zinc-blende InAs: calculated and measured properties

Formation energy. Calculations give -0.39 eV/atom with r²SCAN, -0.366 eV/atom with PBE0, -0.246 eV/atom with MACE-MPA-0 (a learned potential that was trained on PBE), at its own relaxed structure and not DFT's, -0.231 eV/atom with BEEF-vdW, -0.199 eV/atom with GGA-PBEsol, -0.219 eV/atom with AM05, -0.348 eV/atom with HSE, -0.275 eV/atom with revPBE, -0.179 eV/atom with vdW-DF-cx, -0.202 eV/atom with optB86b-vdW, -0.176 eV/atom with PBE+D3, -0.244 eV/atom with GGA-PBE, -0.186 eV/atom with revTPSS and -0.205 eV/atom with DFT-LDA. In the lab it is -58.6 kJ/mol, or -0.304 eV/atom (formation enthalpy, 298 K) and -57.7 kJ/mol, or -0.299 eV/atom (formation enthalpy, zincblende, 300 K).

Cohesive energy. Calculations give 3.21 eV/atom with r2SCAN+rVV10, 3.1 eV/atom with AFQMC, on the r2SCAN+rVV10 structure, 2.88 eV/atom with GGA-PBE, 3.11 eV/atom with AFQMC on cohesion (with the RPA's size correction), 3.02 eV/atom with r²SCAN and 2.95 eV/atom with the RPA on formation and cohesion (on r2SCAN's orbitals). In the lab it is 3.1 eV per atom (298 K), 145 kcal/mol, or 3.14 eV per atom (four-coordinate structure) and 549 kJ/mol, or 2.85 eV per atom (zinc blende).

Density. Calculations give 5.6 g/cm³ with r2SCAN+rVV10, 5.755 g/cm³ with DFT-LDA, 5.317 g/cm³ with GGA-PBE, 5.53 g/cm³ with r²SCAN, 5.577 g/cm³ with GGA-PBEsol, 5.53 g/cm³ with HSE, 5.76 g/cm³ with HSE06+D3, 5.7 g/cm³ with HSEsol, 5.58 g/cm³ with r2SCANh and 5.43 g/cm³ with rev-vdW-DF2. Measurements give 5.66 g/cm³ (300 K), 5.667 g/cm³ (zincblende) and 5.67 g/cm³ (zincblende, 300 K).